Simulation summary

Compound  Symmetry  Theory  Result
LaNi5As2  Immm, #71  r2SCAN meta-GGA  energy above the ground-state hull 95 meV per atom; atomization energy per atom 4.61 eV atom⁻¹; DOS(EF) 0.77 per eV per atom; bare Sommerfeld coefficient 14.40 mJ/(mol K²); mass per unit volume 8.27 g/cm^3
La2Pt  Cmc2_1, #36  r2SCAN meta-GGA  energy above the ground-state hull 37 meV per atom; atomization energy per atom 5.39 eV atom⁻¹; DOS(EF) 1.11 per eV per atom; bare Sommerfeld coefficient 7.83 mJ/(mol K²); mass per unit volume 8.68 g/cm^3; energy of formation including the spin-orbit interaction -0.862 eV atom⁻¹
FePd2Pt9  P4/mmm, #123  r2SCAN meta-GGA  energy above the ground-state hull 1 meV per atom; atomization energy per atom 5.47 eV atom⁻¹; DOS(EF) 1.13 per eV per atom; bare Sommerfeld coefficient 31.9 mJ/(mol K²); mass per unit volume 18.67 g/cm^3; energy of formation including the spin-orbit interaction -0.126 eV atom⁻¹
Na3Cd4F12  Im-3  r2SCAN meta-GGA  energy above the ground-state hull 47 meV per atom; atomization energy per atom 3.41 eV atom⁻¹; DOS(EF) 0.40 per eV per atom; bare Sommerfeld coefficient 17.9 mJ/(mol K²); mass per unit volume 4.31 g/cm^3